r²SCAN predicts that TiRhIrZn (F-43m, #216) has an unscreened plasma frequency of 2.20 eV, a Fermi-surface rms average of vF of 5.43 ×10⁵ m/s and a product of electrical resistivity ρ and carrier mean free path λ of 56.9 ×10⁻¹⁶ Ω m². HSE06 gives Bi3GaO6 (Cmc21, #36) an ε∞ of 5.27, a real part of the refractive index of 2.30, a birefringence δ of 0.073, a below-gap reflectance of 0.155 and an electronic part of the polarisability (αel) of 21.6 Å³ per formula unit. r2SCANh predicts that Zn3CoO4 (P3m1) has an E_form of -1.6 eV/atom. HSE06 predicts that Tl5AtCl4 (C2/m, #12) has a calculated lowest direct bandgap of 2.76 eV, a calculated energy gap including spin-orbit interaction of 2.18 eV and a calculated Eg^dir (with SOC) of 2.23 eV. r²SCAN predicts that BaAg2Al3 (P6/mmm) has an EFG Vzz (Ba) of 5.45 ×10²¹ V/m², a ηQ(Ba) of 0.00, a Ba NQCC (absolute value) of 31.1 MHz, a highest Ba NQR frequency of 15.6 MHz, an EFG Vzz (Ag) of -6.13 ×10²¹ V/m² and a ηQ(Ag) of 0.00. r²SCAN predicts that TmNi4Au (F-43m, #216) has a bare Drude plasma energy of 3.30 eV, a plasmonic quality factor −ε1/ε2 at 633 nm of 0.43, a fraction of incident sunlight absorbed by an opaque specimen of 36 %, a daylight transmittance of a 10 nm film of 22 % and an avg. Im ε_inter for λ from 800 to 2500 nm of 49. r2SCAN with HSE06 band edges predicts that an O self-interstitial (O_i) in Ga4SiO8 (C2/m, #12) (in the growth that favours it most) has a defect formation energy ΔHD,q (q = +1, EF = EV) of 1.52 eV, a defect formation energy ΔHD,q (q = 0, EF = EV) of 3.33 eV, a defect formation energy ΔHD,q (q = -1, EF = EV) of 5.64 eV and a defect formation energy ΔHD,q (q = -2, EF = EV) of 7.56 eV. r²SCAN predicts that Y4ZnInO (Cmcm, #63) has an absorption cross section per particle volume (C_abs/V) for a small sphere immersed in water, 400 to 700 nm of 24 μm²/μm³ and an absorption cross section per particle volume (C_abs/V) for a small sphere immersed in water, 700 to 1350 nm of 5.5 μm²/μm³. r²SCAN predicts that La2CuMnPO2Te (P4/nmm, #129) has an E_form of -2.2 eV/atom. r2SCAN+U gives CuIn2PuO8 (P-1, #2) a magnetic moment per atom of 0.0 Bohr magnetons per atom. GW (G₀W₀@r2SCAN) predicts that LiBiSSe (R3m, #160) has a calculated band gap of 1.9 eV. r²SCAN gives V4GaSiN2 (P-6m2, #187) a magnetic moment per atom of 0.0 Bohr magnetons per atom. rigid-ion Morse (force field) predicts that ZrGeO4 (I41/amd) has an elastic stiffness coefficient c44 of 46.77 GPa, a Voigt-Reuss-Hill Poisson ratio ν_VRH of 0.358, a longitudinal wave velocity of the polycrystalline aggregate of 7.879 km s⁻¹, a polycrystalline transverse sound velocity of 3.707 km s⁻¹ and a Debye temperature from elastic constants of 545.4 K. r2SCAN+rVV10 gives GST124 (Pbam, #55) a formation energy relative to the convex hull of 83 meV per atom, a cohesion energy of 2.84 eV/atom, a ρ_calc of 5.88 g/cm^3 and a formation enthalpy with spin-orbit coupling of -0.025 eV/atom. Experimentally, GeSb2Te4 (layered tetradymite-like, R-3m) has a formation enthalpy of -79.14 kJ/mol (298 K, silver-saturated, extrapolated from 455-505 K, EMF of galvanic cells). Experimentally, GeSb2Te4 (stable, layered, R-3m) has a density of 6.467 g/cm³ (calculated from lattice parameters). PBEsol gives BaSrGeS4 (P21/m, #11) a calculated minimum direct energy gap of 2.353 eV. r2SCAN+U gives Mg2NiO3 (Immm, #71) (at 600 K) a 100 × F_cubic/F_harmonic at classical thermal displacements of 21, a percentage of the inverse lifetime of heat-carrying phonons due to four-phonon collisions of 13 and a Wigner coherence term as a percentage of total κL of 4.